| crystal | space group | system | method | remark | result | measured |
|---|---|---|---|---|---|---|
| AlVO4 | Cmcm | - | G0W0+BSE | - | binding energy of the first direct exciton 1.284 eV; lowest bright exciton energy 4.492 eV; n_BSE(589 nm) 1.999 | - |
| Na3LiNp2N6 | C2/m | - | r2SCAN meta-GGA | - | E(VB) − E(VB−1) 0.16 eV | - |
| chalcopyrite AlAgS2 | - | - | r2SCAN meta-GGA | - | gravimetric heat capacity (T = 300 K) 0.443 kJ/(kg K) | - |
| TiNb4N5 | C2/m | - | r2SCAN meta-GGA | - | cell parameter a 10.35 angstrom; lattice constant b 3.043 angstrom; lattice constant c 7.667 angstrom; mass density 7.719 g/cm^3; average nearest-neighbor distance 2.152 angstrom; β angle of the conventional unit cell 119.3 degrees | - |
| AlRu2Ca2 | Immm | - | r2SCAN meta-GGA | - | electric field gradient (EFG) V_zz at calcium nuclei -3.54 ×10²¹ V/m²; Ca quadrupolar asymmetry parameter η_Q 0.46; absolute value of the nuclear quadrupole coupling constant of calcium 3.49 MHz; highest Ca NQR frequency 0.731 MHz; electric field gradient (EFG) V_zz at ruthenium nuclei 9.83 ×10²¹ V/m²; Ru quadrupolar asymmetry parameter η_Q 0.27 | - |
| La2Mn3Sb3O14 | C2/m | - | r2SCAN+U shifted to the HSE06 gap | - | calculated E_onset − E_g 0.31 eV; direct absorption onset at α = 10 μm⁻¹ 4.68 eV; direct absorption coefficient at 589 nm 0.00 per μm; photovoltaic efficiency limit of a 0.5 μm film from direct optical transitions 4.1 % | - |
| ZrSi2-type HfGe2 | - | -1% axial strain in the [001] direction | r2SCAN meta-GGA | - | calculated electronic band gap 0.0 eV | unstrained HfGe2 (Cmcm): band gap = 0 eV (a metal, no gap) |
| Ni3Pd2Co2 | Cm | shear strain of +3% between the [010] and [100] directions | r2SCAN meta-GGA | - | magnetic moment 1.0 μB per atom | - |
| PtCuZn2 | I4/mmm | - | r2SCAN meta-GGA | - | absorption cross section per unit volume of a small sphere in water from 400 to 700 nm 26 μm²/μm³; absorption cross section per unit volume of a small sphere in water from 700 to 1350 nm 2.8 μm²/μm³ | - |
| α-CaF2 (111) deposited on hexagonal Al5C3N (0001) | - | - | r2SCAN+rVV10 with HSE06 band edges | - | valence band discontinuity ΔE_v (positive if higher in CaF2) -5.47 eV; conduction band discontinuity ΔE_c (positive if higher in CaF2) 1.73 eV | - |
| Y8GeAs3Te3 | R-3m | - | r2SCAN+rVV10 | - | imaginary part of the interband dielectric function at 0.5 eV 33; imaginary part of the interband dielectric function at 0.75 eV 14; imaginary part of the interband dielectric function at 1 eV 7.0; imaginary part of the interband dielectric function at 1.25 eV 4.8; imaginary part of the interband dielectric function at 1.5 eV 5.3; imaginary part of the interband dielectric function at 2 eV 6.3 | - |
| Mg8Zn2Sn | C2/m | - | r2SCAN meta-GGA | - | intensity reflection coefficient at 450 nm 81 %; intensity reflection coefficient at 550 nm 79 %; intensity reflection coefficient at 633 nm 78 %; intensity reflection coefficient at 650 nm 78 % | - |
| rock-salt InN | - | T = 300 K | r2SCAN meta-GGA | - | median mean free path Λ of thermal energy carriers 57 nm; median group velocity of heat-carrying phonons 3.7 km/s; τ_median of heat-conducting phonons 14 ps | - |
| Ga2RhMg | Cmcm | - | r2SCAN meta-GGA | - | intensity reflection coefficient at 450 nm 50 %; intensity reflection coefficient at 550 nm 47 %; intensity reflection coefficient at 633 nm 48 %; intensity reflection coefficient at 650 nm 49 % | - |
| PbOHCl | Pnma | - | r2SCAN meta-GGA | - | distance to the convex hull 0.0 meV/atom; cohesive energy per atom 3.61 eV atom⁻¹; mass density 6.12 g/cm^3; DFT+SOC formation energy -1.209 eV atom⁻¹ | density = 6.24 g/cm³ (laurionite), formation enthalpy = -110.1 kcal/mol (laurionite) |
| Ga2ZnGeN4 | I-42m | Ga vacancy | r2SCAN with HSE06 band edges | - | zero-phonon line (ZPL) for hole capture at q = -1 1.55 eV; relaxation energy for hole capture in charge state -1 0.30 eV; average vibrational quantum for hole capture by a center of charge -1 60 meV; Huang–Rhys factor (lower bound) for hole capture in the -1 charge state 5.0; classical hole capture barrier (q = -1) 1.31 eV; peak emission energy E_em for hole capture at charge -1 (if radiative) 1.25 eV | - |
| Os3LuB2(10-10) slab | P6/mmm | - | RPBE | on the LuOs side of (10−10), nearest to Os | dissociative adsorption barrier of gas-phase N2 (RPBE) 0.05 eV | - |
| Hg3MgS2Se2 | R3m | - | PET-MAD-S 1.6 (machine-learned potential) | - | heat of formation -0.4 eV atom⁻¹ | - |
| BaSrPCl | P3m1 | - | PET-OMAD-S+D3(BJ) (machine-learned potential) | - | lowest q = 0 optical phonon frequency ν_opt (minus sign if imaginary) 76.44 cm^-1 | - |
| Ti10GaSb5 | I422 | - | r2SCAN meta-GGA | - | DOS at the Fermi level 0.88 per eV per atom | - |
| PtPdBaAs2 | I4/mmm | - | r2SCAN meta-GGA | - | DOS at the Fermi level 0.39 per eV per atom | - |
| Al2Cu9La3 | Immm | - | r2SCAN meta-GGA | - | heat of formation -0.2 eV atom⁻¹ | - |
| MgTeSe (Se fraction 0.378) | F-43m | random alloy | r2SCAN+rVV10 | - | heat of formation -1.2 eV atom⁻¹ | - |
| InZnPtBa | R3m | +1.5% strain along [0001], no Poisson relaxation | r2SCAN+SOC | - | density of states N(E) averaged over approximately E_F ± 0.2 eV 0.418 states/eV per atom; mean Fermi speed 5.188 10⁵ m/s; strain-induced change in total energy 1.252 meV/atom; longitudinal stress in uniaxial tension (+) or compression (−) 1.034 GPa | - |